BaPd8P2 (C2/m), neutral Pd vacancy (site 3 of 4), 33-atom cell, from the pure elements | PBEsol | defect formation energy 1.51 eV
Ba1 Cu3 O4 (#65), v_O (q = 0) center, O-rich chemical potentials | r2SCAN | defect formation energy 2.73 eV
As1 O8 Sc2 V1 (#119), Va_As (q = 0) center, As-rich chemical potentials | r2SCAN | defect formation energy 8.77 eV
OsTlO3 (R-3), neutral O vacancy, 40-atom cell, from the pure elements | MACE-MPA-0 (machine-learned potential) | defect formation energy 2.85 eV
Cu1 Ti3 (#223), v_Cu (q = 0) center, 32-atom simulation cell, Ti-rich chemical potentials | MACE-MPA-0 (machine-learned potential) | defect formation energy 2.04 eV
C15 ZrCo2 (#227), v_Zr (q = 0) center, Zr-rich chemical potentials | r2SCAN | defect formation energy 1.24 eV
O6 Pd1 Sb2 (#162), v_O (q = 0) center, O-rich chemical potentials | r2SCAN | defect formation energy 3.54 eV
Pb2CdSSe2 (I4mm), neutral Pb interstitial, 30-atom cell, from the pure elements | r2SCAN+SOC (remark: doubtful: it includes the strain energy of another functional's geometry) | defect formation energy 2.66 eV
Ir1 Sr2 Zn7 (#115), v_Zn (q = 0) center (site 3 of 5), 30-atom supercell, referenced to the pure elements | PET-MAD-S 1.6 (machine-learned potential) (remark: doubtful: it relaxed to a cell whose proportions differ from the given one's by over 8%) | defect formation energy 0.77 eV
Mg1 Pd4 Pt4 (#139), v_Pt (q = 0) center, 27-atom supercell, referenced to the pure elements | PBEsol | defect formation energy 1.64 eV
ordered W0.8Mo0.2 (#87), v_W (q = 0) center, 25-atom simulation cell, W-rich chemical potentials | rev-vdW-DF2 (remark: doubtful: it includes the strain energy of another functional's geometry) | defect formation energy 3.36 eV
C1 Mo2 Si1 (#187), v_Si (q = 0) center, 36-atom supercell, referenced to the pure elements | LDA (remark: doubtful: it includes the strain energy of another functional's geometry) | defect formation energy 2.07 eV
As5 In6 N1 (#156), As_In (q = 0) center (site 6 of 6), 36-atom supercell, referenced to the pure elements | PBEsol | defect formation energy 1.35 eV
Ag3 In1 Sc3 Se8 (#166), In_Sc (q = 0) center, 30-atom supercell, referenced to the pure elements | LDA (remark: doubtful: it includes the strain energy of another functional's geometry) | defect formation energy 2.94 eV
Ba4 Ni1 (#43), v_Ba (q = 0) center (13-fold site), 30-atom simulation cell, Ni-rich chemical potentials | r2SCAN+rVV10 (remark: doubtful: it includes the strain energy of another functional's geometry) | defect formation energy 1.49 eV
In5 Ir1 Th3 (#189), v_In (q = 0) center, In-rich chemical potentials | r2SCAN | defect formation energy 1.43 eV
Ni1 Si4 Ti1 (#12), Ni_Si (q = 0) center (next to 1 Ni, 3 Si and 3 Ti), 36-atom supercell, referenced to the pure elements | PBEsol | defect formation energy 0.38 eV
rock-salt PbTe (Fm-3m), neutral Pb vacancy, Pb-rich | r2SCAN+rVV10 | defect formation energy 2.11 eV
ordered Ge0.3125Si0.6875 (#1), v_Ge (q = 0) center, Wyckoff 1a, (x, y, z) = (0.49, 0.43, 0.69), Ge-rich chemical potentials | r2SCAN | defect formation energy 3.48 eV
Ga2 O7 Sr4 (#14), v_Sr (q = 0) center, lattice site 4e, (x, y, z) = (0.09, 0.21, 0.99), at the Sr-rich chemical potential | r2SCAN | defect formation energy 8.27 eV
As1 Ga3 P2 (#186), v_P (q = 0) center (site 1 of 2), 36-atom supercell, referenced to the pure elements | mBEEF (remark: doubtful: it includes the strain energy of another functional's geometry) | defect formation energy 3.91 eV
In1 Pd4 Sc2 Y1 (#166), Sc_Y (q = 0) center, 32-atom supercell, referenced to the pure elements | PBEsol | defect formation energy -0.27 eV
wurtzite-derived beryllium silicon nitride, v_Si (q = 0) center, Si-rich chemical potentials | r2SCAN | defect formation energy 10.70 eV
Ni2 Se3 (#167), Se_i (q = 0) center, 30-atom simulation cell, Ni-rich chemical potentials | MACE-MPA-0 (machine-learned potential) | defect formation energy 2.22 eV
Ag2 Bi1 P1 Sr2 (#156), v_Sr (q = 0) center (site 2 of 2), 24-atom supercell, referenced to the pure elements | SevenNet-l3i5 (machine-learned potential) | defect formation energy 2.00 eV
Hf1 S2 Se2 Ti1 (#12), Hf_Ti (q = 0) center, 36-atom supercell, referenced to the pure elements | HSE06+D3(BJ) (remark: doubtful: it includes the strain energy of another functional's geometry) | defect formation energy -0.91 eV
Al1 Ca1 In1 S4 (#63), H_i (q = 0) center, 28-atom supercell, referenced to the pure elements | rev-vdW-DF2 (remark: doubtful: it includes the strain energy of another functional's geometry) | defect formation energy 0.96 eV
high-pressure hexagonal lithium carbonate, v_C (q = 0) center, 36-atom supercell, referenced to the pure elements | mBEEF (remark: doubtful: it includes the strain energy of another functional's geometry) | defect formation energy 6.26 eV
Ge7 Si5 (#6), v_Si (q = 0) center (site 4 of 5), 24-atom simulation cell, Ge-rich chemical potentials | MS2 (remark: doubtful: it includes the strain energy of another functional's geometry) | defect formation energy 2.76 eV
Pd1 Ti3 Zn2 (#99), v_Zn (q = 0) center, Zn-rich chemical potentials | PBEsol | defect formation energy 1.44 eV
V15Ru (Pm-3m), neutral V vacancy (site 3 of 4), 32-atom cell, Ru-rich | PBEsol | defect formation energy 2.79 eV
Al1 Ba1 Ga2 Zn1 (#119), Ar_i (q = 0) center, 25-atom supercell, referenced to the pure elements | r2SCAN+D3(BJ)+SOC (remark: doubtful: it includes the strain energy of another functional's geometry) | defect formation energy 4.79 eV